Simulation summary

When MnNi$_{2}$Co (space group R-3m) is calculated with DFT-PBEsol, the unit cell volume (hexagonal axes, Z = 3) is 124.0 Å³.
We ran PET-OMAD-S (machine-learned potential) on Pb3SeTe2 (space group Pmmn) and found that its unit cell volume (12 atoms) is 381.6 Å³ and its volume per atom is 31.80 Å³.
When Sn$_{2}$PbBaO$_{6}$ (space group I-42m) is calculated with MACE-MPA-0 (machine-learned potential), the unit cell volume (Z = 2) is 285.9 Å³.
When AgSc$_{2}$ (space group Pnma) is calculated with DFT-r2SCAN, the unit cell volume is 260.5 Å³ and the number of formula units Z is 4.
When NaAuSe (space group Cmcm) is calculated with DFT-r2SCAN, the unit cell volume is 301.4 Å³ and the number of formula units Z is 4.
When Hf$_{5}$GaLa$_{3}$Se$_{3}$S$_{10}$ (space group C2/m) is calculated with DFT-PBEsol, the unit cell volume is 1950 Å³, the number of atoms in the cell is 88 and the volume per atom is 22.16 Å³.
When L21 SnCo$_{2}$Mn is calculated with MACE-MPA-0 (machine-learned potential), the unit cell volume is 215.0 Å³ and the number of atoms in the cell is 16.
When Ni$_{4}$Ce$_{3}$Si$_{4}$ (space group I4/mmm) is calculated with DFT-r2SCAN, the unit cell volume is 376.6 Å³ and the number of formula units Z is 2.
We ran PBE+U on TlGe$_{3}$VO$_{9}$ (space group P-6c2) and found that its unit cell volume is 429.0 Å³ and its number of atoms in the cell is 28.
We ran DFT (LDA) on HfZrC2 (space group P4/mmm) and found that its unit cell volume is 48.83 Å³ and its number of atoms in the cell is 4.
We ran RPBE on SnNiAg$_{2}$ (space group Pmm2) and found that its unit cell volume is 144.4 Å³ and its number of formula units Z is 2.
When Al$_{9}$CuSc$_{2}$ (space group P4/mmm) is calculated with DFT-r2SCAN, the unit cell volume (Z = 1) is 195.8 Å³.
We ran PET-MAD-S 1.6 (machine-learned potential) on RbHg$_{4}$P$_{2}$Bi (space group R-3m) and found that its unit cell volume (hexagonal axes) is 694.0 Å³ and its number of formula units Z is 3.
When PtNaPS$_{4}$ (space group I4/mcm) is calculated with DFT-r2SCAN, the unit cell volume is 666.5 Å³ and the number of formula units Z is 4.
When AuPdSb$_{2}$ (space group P-3m1) is calculated with DFT-PBEsol, the unit cell volume (4 atoms) is 86.62 Å³ and the volume per atom is 21.66 Å³.
We ran rev-vdW-DF2 on tellurium disulfide (space group Pbca) and found that its unit cell volume (12 atoms) is 338.0 Å³.